Calculated properties

r2SCAN+DMFT at 600 K, paramagnetic run on MnIrO₄ in I4₁md, double counting: following, kelvin: 600 finished: PM-state E_gap (DMFT) = 0.0 eV, DMFT long-time local moment along one axis in the paramagnetic state, maximum over sites = 2.88 Bohr magnetons, largest single-axis instantaneous local moment from dynamical mean-field theory = 3.07 Bohr magnetons
r2SCAN+DMFT at 600 K with a fixed double counting, paramagnetic run on Hf₂NiSi₂ in C2/m finished: PM-state E_gap (DMFT) = 0.0 eV, mass renormalisation factor within DMFT = 1.04, largest single-axis instantaneous local moment from dynamical mean-field theory = 0.96 Bohr magnetons, DMFT long-time local moment along one axis in the paramagnetic state, maximum over sites = 0.04 Bohr magnetons
r2SCAN+DMFT at 600 K with a fixed double counting, paramagnetic run on VCr₂C₂ in Cmc2₁, double counting: fixed, bands: r2scan, kelvin: 600 finished: PM-state E_gap (DMFT) = 0.0 eV, mass renormalisation factor within DMFT = 1.28, DMFT Sommerfeld coefficient C_el/T per formula unit = 12.6 mJ/(mol K²), DMFT persistent local moment = 0.25 Bohr magnetons, DMFT instantaneous local magnetic moment = 1.927 Bohr magnetons
r2SCAN+DMFT at 600 K with a fixed double counting, paramagnetic run on Co in Fm-3m, double counting: fixed, kelvin: 600 finished: PM-state E_gap (DMFT) = 0.0 eV; vs experiment: Co (A1, Fm-3m): band gap 0 eV (metallic, no gap)
r2SCAN+DMFT at 600 K, paramagnetic run on cubic perovskite BaMoO₃ in Pm3̄m, double counting: following, bands: r2scan, kelvin: 600 finished: PM-state E_gap (DMFT) = 0.0 eV
PBEsol+DMFT at 600 K with a fixed double counting, paramagnetic run on VFe₄Co in P3m1, double counting: fixed, bands: pbesol, kelvin: 600 finished: PM-state E_gap (DMFT) = 0.0 eV, DMFT long-time local moment along one axis in the paramagnetic state, maximum over sites = 1.95 Bohr magnetons, largest single-axis instantaneous local moment from dynamical mean-field theory = 2.44 Bohr magnetons
PBEsol+DMFT at 600 K with a fixed double counting, paramagnetic run on MgNiTi4N6 in P21/m, double counting: fixed, bands: pbesol, kelvin: 600 finished: PM-state E_gap (DMFT) = 0.0 eV, mass renormalisation factor within DMFT = 2.48, DMFT Sommerfeld coefficient C_el/T per formula unit = 43.1 mJ/(mol K²), DMFT long-time local moment along one axis in the paramagnetic state, maximum over sites = 0.56 Bohr magnetons, largest single-axis instantaneous local moment from dynamical mean-field theory = 1.38 Bohr magnetons
PBEsol+DMFT at 600 K with a fixed double counting, paramagnetic run on Co3Ga2 in R-3m, double counting: fixed, bands: pbesol, kelvin: 600 finished: PM-state E_gap (DMFT) = 0.0 eV, mass renormalisation factor within DMFT = 2.36, DMFT Sommerfeld coefficient C_el/T per formula unit = 56.7 mJ/(mol K²), DMFT long-time local moment along one axis in the paramagnetic state, maximum over sites = 0.75 Bohr magnetons, largest single-axis instantaneous local moment from dynamical mean-field theory = 1.54 Bohr magnetons